Computed values

Task: estimate the r2SCAN result for PtCd$_{2}$Ga (P6$_{3}$/mmc, #194).
Answer: interband ε2 (3 eV) 16 and interband ε2 (5 eV) 5.2

Task: estimate the r2SCAN result for CaCu$_{4}$Au$_{8}$ (I4/mmm, #139).
Answer: interband ε2 (0.5 eV) 118, interband ε2 (0.75 eV) 85, interband ε2 (1 eV) 48, interband ε2 (1.25 eV) 25, interband ε2 (1.5 eV) 16 and interband ε2 (2 eV) 8.9

Task: estimate the r2SCAN result for ScAgAl (P6$_{3}$/mmc, #194).
Answer: interband ε2 (3 eV) 9.3 and interband ε2 (5 eV) 9.5

Q: What does r2SCAN give for Sc$_{2}$Pt$_{3}$Cu$_{3}$ (Pmmm, #47)?
A: The interband ε2 (3 eV) is 18 and the interband ε2 (5 eV) is 9.6.

Task: estimate the r2SCAN result for LaPdCu$_{2}$ (Cmcm, #63).
Answer: interband ε2 (3 eV) 12 and interband ε2 (5 eV) 7.3

Task: estimate the r2SCAN result for Y4MgGa12 (Im-3m).
Answer: interband ε2 (3 eV) 16 and interband ε2 (5 eV) 6.5

Q: What does r2SCAN give for Mn$_{3}$Co$_{3}$Ga$_{2}$ (Pmmm, #47)?
A: The interband ε2 (3 eV) is 14 and the interband ε2 (5 eV) is 7.6.

Task: estimate the r2SCAN result for TiMoAl$_{2}$ (P4/mmm, #123).
Answer: interband ε2 (3 eV) 15 and interband ε2 (5 eV) 7.5

Task: estimate the r2SCAN+rVV10 result for Sr$_{2}$PdSb$_{2}$ (C2/m, #12).
Answer: interband ε2 (0.5 eV) 1.7, interband ε2 (0.75 eV) 7.7, interband ε2 (1 eV) 9.3, interband ε2 (1.25 eV) 10, interband ε2 (1.5 eV) 12 and interband ε2 (2 eV) 12

Q: What does r2SCAN+rVV10 give for Y$_{3}$Bi$_{2}$Se (Immm, #71)?
A: The interband ε2 (0.5 eV) is 9.4, the interband ε2 (0.75 eV) is 3.4, the interband ε2 (1 eV) is 2.2, the interband ε2 (1.25 eV) is 3.1, the interband ε2 (1.5 eV) is 4.7 and the interband ε2 (2 eV) is 8.3.

Q: What does r2SCAN give for Li$_{3}$Ni$_{3}$Sn$_{2}$ (R3m, #160)?
A: The interband ε2 (0.5 eV) is 101, the interband ε2 (0.75 eV) is 72, the interband ε2 (1 eV) is 29, the interband ε2 (1.25 eV) is 14, the interband ε2 (1.5 eV) is 12 and the interband ε2 (2 eV) is 8.7.

Task: estimate the r2SCAN result for Ca$_{2}$Ir$_{2}$Si$_{2}$C (C2/m, #12).
Answer: interband ε2 (0.5 eV) 30, interband ε2 (0.75 eV) 28, interband ε2 (1 eV) 24, interband ε2 (1.25 eV) 20, interband ε2 (1.5 eV) 18 and interband ε2 (2 eV) 13

Q: What does r2SCAN give for TaPd$_{5}$Au$_{2}$ (I4/mmm, #139)?
A: The interband ε2 (0.5 eV) is 45, the interband ε2 (0.75 eV) is 30, the interband ε2 (1 eV) is 35, the interband ε2 (1.25 eV) is 34, the interband ε2 (1.5 eV) is 36 and the interband ε2 (2 eV) is 38.

Task: estimate the r2SCAN result for Sr$_{3}$Pt$_{2}$Ga$_{3}$ (Cmcm, #63).
Answer: interband ε2 (0.5 eV) 89, interband ε2 (0.75 eV) 55, interband ε2 (1 eV) 28, interband ε2 (1.25 eV) 19, interband ε2 (1.5 eV) 13 and interband ε2 (2 eV) 11

Task: estimate the r2SCAN result for La$_{2}$Cu$_{3}$Sn (Fmmm, #69).
Answer: interband ε2 (3 eV) 8.1 and interband ε2 (5 eV) 8.2

Task: estimate the r2SCAN result for PrMgRh (Pnma, #62).
Answer: interband ε2 (0.5 eV) 61, interband ε2 (0.75 eV) 46, interband ε2 (1 eV) 35, interband ε2 (1.25 eV) 29, interband ε2 (1.5 eV) 22 and interband ε2 (2 eV) 23

Task: estimate the r2SCAN result for MgAg$_{3}$ (I4/mmm, #139).
Answer: interband ε2 (0.5 eV) 40, interband ε2 (0.75 eV) 14, interband ε2 (1 eV) 5.2, interband ε2 (1.25 eV) 2.7, interband ε2 (1.5 eV) 1.6 and interband ε2 (2 eV) 0.74

Q: What does r2SCAN give for shandite-type Ni$_{3}$Sn$_{2}$S$_{2}$?
A: The interband ε2 (0.5 eV) is 57, the interband ε2 (0.75 eV) is 34, the interband ε2 (1 eV) is 25, the interband ε2 (1.25 eV) is 25, the interband ε2 (1.5 eV) is 21 and the interband ε2 (2 eV) is 16.

Q: What does r2SCAN give for Ca$_{2}$IrGa$_{12}$ (P4/mmm, #123)?
A: The interband ε2 (0.5 eV) is 46, the interband ε2 (0.75 eV) is 42, the interband ε2 (1 eV) is 34, the interband ε2 (1.25 eV) is 27, the interband ε2 (1.5 eV) is 29 and the interband ε2 (2 eV) is 26.

Q: What does r2SCAN give for CaYZn$_{2}$ (P4/mmm, #123)?
A: The interband ε2 (0.5 eV) is 84, the interband ε2 (0.75 eV) is 39, the interband ε2 (1 eV) is 19, the interband ε2 (1.25 eV) is 12, the interband ε2 (1.5 eV) is 10 and the interband ε2 (2 eV) is 13.

Task: estimate the r2SCAN result for Y$_{6}$Mg$_{5}$Ge (Cmmm, #65).
Answer: interband ε2 (0.5 eV) 39, interband ε2 (0.75 eV) 24, interband ε2 (1 eV) 25, interband ε2 (1.25 eV) 25, interband ε2 (1.5 eV) 25 and interband ε2 (2 eV) 17

Q: What does r2SCAN give for SrAgAu$_{2}$In (I-4m2, #119)?
A: The interband ε2 (3 eV) is 4.3 and the interband ε2 (5 eV) is 4.7.

Q: What does r2SCAN give for Mo$_{2}$RhPt (Pmm2, #25)?
A: The interband ε2 (0.5 eV) is 49, the interband ε2 (0.75 eV) is 49, the interband ε2 (1 eV) is 40, the interband ε2 (1.25 eV) is 37, the interband ε2 (1.5 eV) is 30 and the interband ε2 (2 eV) is 34.

Q: What does r2SCAN give for Hf$_{3}$ZrCo$_{2}$ (Pmc2$_{1}$, #26)?
A: The interband ε2 (3 eV) is 20 and the interband ε2 (5 eV) is 10.

Task: estimate the r2SCAN result for LuNi2 Laves phase (Fd-3m).
Answer: interband ε2 (3 eV) 14 and interband ε2 (5 eV) 5.9

Q: What does r2SCAN give for TaWPd$_{6}$ (Pmm2, #25)?
A: The interband ε2 (0.5 eV) is 43, the interband ε2 (0.75 eV) is 30, the interband ε2 (1 eV) is 26, the interband ε2 (1.25 eV) is 28, the interband ε2 (1.5 eV) is 33 and the interband ε2 (2 eV) is 29.

Task: estimate the r2SCAN result for Sc$_{4}$RhPd$_{2}$In (R-3m, #166).
Answer: interband ε2 (0.5 eV) 110, interband ε2 (0.75 eV) 52, interband ε2 (1 eV) 25, interband ε2 (1.25 eV) 14, interband ε2 (1.5 eV) 9.4 and interband ε2 (2 eV) 8.9

Task: estimate the r2SCAN result for Zr4In2CO (P-3m1).
Answer: interband ε2 (0.5 eV) 60, interband ε2 (0.75 eV) 41, interband ε2 (1 eV) 37, interband ε2 (1.25 eV) 33, interband ε2 (1.5 eV) 29 and interband ε2 (2 eV) 17

Q: What does r2SCAN give for Cu2RhGe (Fmmm)?
A: The interband ε2 (3 eV) is 14 and the interband ε2 (5 eV) is 8.9.

Task: estimate the r2SCAN+rVV10 result for Ba$_{2}$MgAg$_{3}$Sb$_{4}$ (P-4m2, #115).
Answer: interband ε2 (0.5 eV) 2.3, interband ε2 (0.75 eV) 3.1, interband ε2 (1 eV) 4.1, interband ε2 (1.25 eV) 4.5, interband ε2 (1.5 eV) 4.5 and interband ε2 (2 eV) 9.3

Q: What does r2SCAN give for SrPtSn (Pnma, #62)?
A: The interband ε2 (0.5 eV) is 48, the interband ε2 (0.75 eV) is 53, the interband ε2 (1 eV) is 29, the interband ε2 (1.25 eV) is 25, the interband ε2 (1.5 eV) is 16 and the interband ε2 (2 eV) is 10.

Task: estimate the r2SCAN result for VMoRuPt (Pmmm, #47).
Answer: interband ε2 (0.5 eV) 66, interband ε2 (0.75 eV) 39, interband ε2 (1 eV) 33, interband ε2 (1.25 eV) 37, interband ε2 (1.5 eV) 42 and interband ε2 (2 eV) 37